Simulation summary

* ilmenite zinc metastannate, Zr<sub>Zn</sub>, 1 out of 8: r2SCAN substitution energy E<sub>sub</sub> -3.3 eV
* Ca2LaNbO6 (R3), S substituting for O (next to 2 Ca, 1 La and 1 Nb), 1 in 18: rSCAN (remark: doubtful: it includes the strain energy of another functional's geometry) substitution energy E<sub>sub</sub> 3.1 eV
* NbRh (P2/m), Au substituting for Rh (site 2 of 2), 1 in 12: PBEsol substitution energy E<sub>sub</sub> 0.4 eV
* dreyerite (bismuth vanadate), Y<sub>Bi</sub>, 1 out of 6: rMS-RPBEl (remark: doubtful: it includes the strain energy of another functional's geometry) substitution energy E<sub>sub</sub> -6.7 eV
* tetragonal Ba<sub>4</sub>Ca<sub>5</sub> (I4/mmm), Sr<sub>Ba</sub>, 1 out of 12: PET-OMat-S (machine-learned potential) substitution energy E<sub>sub</sub> 0.0 eV
* Hf2Pt2S3Se5 (P3m1), Ta substituting for Hf (site 2 of 2), 1 in 8: PET-OMat-S+D3(BJ) (machine-learned potential) substitution energy E<sub>sub</sub> 2.0 eV
* orthorhombic Ga<sub>4</sub>NPAs<sub>2</sub> (Amm2), Te<sub>As</sub>, 1 out of 8: r²SCAN+rVV10 substitution energy E<sub>sub</sub> 0.4 eV
* 4H-tin disulfide, Cd<sub>Sn</sub>, 1 out of 18: BEEF-vdW substitution energy E<sub>sub</sub> 2.1 eV
* 4H-zinc sulfide, Be<sub>Zn</sub> (site 1 of 2), 1 out of 16: r2SCAN substitution energy E<sub>sub</sub> -0.3 eV